| formula | space group | system | theory | remark | surface energy σ [J m-2] |
|---|---|---|---|---|---|
| ordered Mg0.5Cd0.5S | P3m1 | (11-20) surface, 8.2 Å slab | PET-OMAD-S (machine-learned potential) | - | 0.47 |
| Li2Cu3Ge | R-3m | (01-12) surface | r2SCAN | - | 1.06 |
| CeOs2Si2 | I4/mmm | (001) surface, another cut | r2SCAN | - | 1.60 |
| RhPt4SnP | P4/mmm | (001) surface, another cut | r2SCAN | - | 1.53 |
| anatase hafnia | - | (001) surface, 13.1 Å slab | RPBE | doubtful: it includes the strain energy of another functional's geometry | 0.98 |
| CoCu | P-6m2 | (11-20) surface, 3.7 Å slab | MEAM (force field) | - | 1.71 |
| FeTi2S4 | C2/m | (110) surface, 9.5 Å slab | LDA | doubtful | 1.31 |
| titanium arsenide | P63/mmc | (11-20) surface, 9.1 Å slab | PET-OMat-S (machine-learned potential) | - | 1.30 |
| TaVO5 | Pnma | (100) surface | r2SCAN | - | 0.54 |
| tantalum disilicide | I4/mmm | (101) surface, 9.1 Å slab | LDA | doubtful: it includes the strain energy of another functional's geometry | 2.39 |
| NiCo2Ge2 | P3m1 | (11-20) surface, 3.8 Å slab | PW91 | doubtful: it includes the strain energy of another functional's geometry | 1.45 |
| ordered In0.4Ga0.2Al0.4As | Cm | (010) surface, 6.3 Å slab | PBE | - | 0.60 |
| CaMg2Cl6 | P-31m | (0001) surface | r²SCAN+rVV10 | - | 0.09 |
| L10 VPt | - | (100) surface | r²SCAN+rVV10 | - | 2.99 |
| PtPd2 | I4/mmm | (001) surface, 5.9 Å slab | PBEsol | doubtful: it includes the strain energy of another functional's geometry | 1.94 |
| RbPd5 | P6/mmm | (11-20) surface | PBE | - | 0.79 |
| BaPd | Fm-3m | (100) surface | r²SCAN+rVV10 | - | 0.50 |
| Nb2O5 | Pmmn | (010) surface, 12.8 Å film | PBEsol | doubtful: it includes the strain energy of another functional's geometry | 0.79 |
| CaThGe3 | P-4m2 | (001) surface | r2SCAN | - | 0.49 |
| TiGeCSi | P3m1 | (11-20) surface, 3.6 Å slab | PBE | doubtful: it includes the strain energy of another functional's geometry | 1.05 |
| RhCoPt2 | C2/m | (010) surface, 5.4 Å slab | MACE-MPA-0 (machine-learned potential) | - | 2.10 |
| ordered In0.25Al0.75N | Cm | (010) surface, 8.0 Å slab | r2SCAN | doubtful: it includes the strain energy of another functional's geometry | 2.00 |
| YAuPb | F-43m | (110) surface | r2SCAN | - | 1.16 |
| K3Ir4Ge4 | I-43m | (110) surface | r²SCAN+rVV10 | - | 0.96 |
| ThCr2Si2-type SrPd2Sb2 | I4/mmm | (105) surface | r²SCAN+rVV10 | - | 0.78 |
| Ta2NbC3 | P-62m | (10-11) surface, 10.0 Å slab | PBEsol | - | 2.43 |
| Heusler Cu2ZrAl | Fm-3m | (311) surface | r²SCAN+rVV10 | - | 2.17 |
| Tl3AgO2F4 | P21/m | (101) surface | r²SCAN+rVV10 | - | 0.50 |
| PtGeSe | Pca21 | (100) surface, 6.0 Å slab | PBEsol | - | 0.70 |
| FeSi-type RuSi | P213 | (001) surface, 7.1 Å film | r2SCAN | - | 2.32 |
| SrPtP | I41md | (101) surface | r2SCAN | - | 0.96 |
| RbBaAl3Si | P4/nmm | (001) surface | r2SCAN | - | 0.06 |